MnZn3SeTe3 [Amm2] was studied in LDA (remark: another spin order may be lower), where its total spin moment per formula unit equals 5.00 μB.

Cr2Te3 [R-3] was studied in LDA, where its net magnetisation equals 0.09 μB per formula unit.

Within r²SCAN, tetragonal Fe2As [P4/nmm] (remark: other calculations of this phase find no net moment) is found to have a net moment of 5.17 μB/formula unit.

hexagonal Ni<sub>3</sub>Sn [No. 194] was studied in OFR2, where its net magnetic moment equals 0.00 μB/formula unit.

rhombohedral Er<sub>2</sub>PdAl<sub>3</sub> [No. 166] was studied in r²SCAN (remark: 4f moments left out), where its magnetic moment equals 0.00 μB per formula unit.

tetragonal CaTaWO<sub>6</sub> [No. 102] was studied in r²SCAN+U, where its magnetic moment equals 1.00 μB/formula unit.

rhombohedral PdScTe<sub>3</sub> [No. 148] was studied in r²SCAN+rVV10, where its magnetic moment equals 0.00 μB/formula unit.

Within r²SCAN+rVV10, Ba2HgAs2 [Pnnm] is found to have a magnetic moment per formula unit of 0.00 μB.